Task: estimate the DFT-r2SCAN result for tetragonal PbCeN [P4/nmm].
Answer: heat of formation -1.17 eV atom⁻¹

Task: estimate the r²SCAN+rVV10 result for orthorhombic Y4BiS2 [Cmcm].
Answer: density of states at the Fermi level with spin-orbit coupling 0.31 per eV per atom

Experiment gives Pd (Fm-3m) a bulk modulus of 180 GPa (fcc).
Q: What does DFT-r2SCAN give for cubic Pd [Fm-3m]?
A: The K0 is 184 GPa.

Q: What does r²SCAN+rVV10 shifted to the HSE06 gap give for monoclinic CsSBr2 [C2]?
A: The long-wavelength limit of the optical refractive index n∞ is 1.92, the high-frequency dielectric constant is 3.69, the index of refraction at 589 nm is 2.10, the birefringence in the long-wavelength limit is 0.578, the birefringence at 589 nm is 0.883 and the photon energy hν at the 1 per micron onset of direct absorption is 2.91 eV.

Q: What does r²SCAN+rVV10 give for BaSr3Zr4Se12 [Pm]?
A: The number of 5p electrons per barium atom in filled states is 6.0, the occupied Ba 5p band center relative to the valence band maximum is -12.98 eV, the number of 4d electrons per zirconium atom in filled states is 2.6, the number of 4p electrons per selenium atom in filled states is 4.9 and the occupied Se 4p band center relative to the valence band maximum is -2.54 eV.

Task: estimate the r²SCAN+rVV10 result for monoclinic Sr2MgBr6 [P2_1/c].
Answer: average Bader volume of Sr 19.2 Å^3, average Bader volume of Mg 5.8 Å^3 and average Bader volume of Br 36.7 Å^3

Q: What does r²SCAN+U+rVV10 give for monoclinic Rb4CuSb2Cl12 [C2/m]?
A: The atomic volume is 27.9 Å^3/atom.

Q: What does DFT-r2SCAN give for rhombohedral YSc2Zr2N5 [R3m]?
A: The heat of formation is -2.04 eV atom⁻¹.